* AgBi3O4Cl2 [Amm2]: r2SCAN, static, by perturbation theory static d for like polarisations in the best direction 4.53 pm/V, powder's static d 3.04 pm/V